Calculated properties

Task: estimate the r2SCAN meta-GGA result for ZrIn2 (space group I41/amd).
Answer: volume of the conventional unit cell (Z = 8) 531.4 Å³ and volume per atom 22.14 Å³

Task: estimate the HSE06 hybrid DFT result for Zr2CrN (space group R-3m).
Answer: volume of the conventional unit cell (hexagonal axes) 203.5 Å³, number of formula units Z 3 and volume per atom 16.96 Å³

Q: What does MACE-MPA-0 (machine-learned potential) give for CoPt (space group Pmma)?
A: The volume of the conventional unit cell (4 atoms) is 53.89 Å³.

Q: What does r2SCAN meta-GGA give for Y₂PtSn (space group P2₁/m, No. 11)?
A: The volume of the conventional unit cell is 200.7 Å³ and the number of atoms in the cell is 8.